Calculated properties

Formula	Space group	Method	Result
EuRu2Si2	I4/mmm	hybrid DFT (HSE06)	volume of the conventional unit cell 176.7 Å³; number of atoms in the cell 10
Ag$_{2}$Pt$_{3}$HfSe$_{6}$	Cm	DFT (r2SCAN)	volume of the conventional unit cell 510.0 Å³; number of atoms in the cell 24
Y$_{3}$In$_{4}$Al$_{2}$	C2/m	DFT (LDA)	volume of the conventional unit cell 400.0 Å³; number of formula units Z 2
Rb3CeNp3S8	R-3m	r2SCAN+rVV10	volume of the conventional unit cell (hexagonal axes, 45 atoms) 1352 Å³
beryllium aluminum oxide	Fd$\bar{3}$m	DFT (r2SCAN)	volume of the conventional unit cell 455.3 Å³; number of atoms in the cell 56; volume per atom 8.130 Å³
LaMnSi$_{2}$	Cmcm	MACE-MPA-0 (machine-learned potential)	volume of the conventional unit cell 304.8 Å³; number of formula units Z 4
yellow mercury(II) iodide	Cmc2$_{1}$	rev-vdW-DF2	volume of the conventional unit cell (12 atoms) 480.2 Å³
BaSrCu$_{2}$	P$\bar{6}$m2	r2SCAN+rVV10	volume of the conventional unit cell 261.0 Å³; number of formula units Z 2
ZnTe	F-43m	DFT-PBE	volume of the conventional unit cell 236.4 Å³; number of formula units Z 4
MgTiCl6	P3	PET-OMAD-S (machine-learned potential)	volume of the conventional unit cell 558.4 Å³; number of atoms in the cell 24
La$_{2}$In$_{3}$Sn	Cm	BEEF-vdW	volume of the conventional unit cell (12 atoms) 353.1 Å³; volume per atom 29.42 Å³
Mo$_{6}$IrPt	P4/mmm	DFT-PBEsol	volume of the conventional unit cell 120.4 Å³; number of formula units Z 1
PbSi	Fm-3m	PET-OMAD-S (machine-learned potential)	volume of the conventional unit cell 192.6 Å³; number of atoms in the cell 8
gallium(III) oxide	Pnma	PET-MAD-S 1.6 (machine-learned potential)	volume of the conventional unit cell (20 atoms) 230.1 Å³
MgScInGa	Pmmm	DFT (r2SCAN)	volume of the conventional unit cell 79.58 Å³; number of atoms in the cell 4; volume per atom 19.90 Å³
Ti2V3Fe	R-3m	DFT (r2SCAN)	volume of the conventional unit cell (hexagonal axes, 18 atoms) 252.3 Å³; volume per atom 14.02 Å³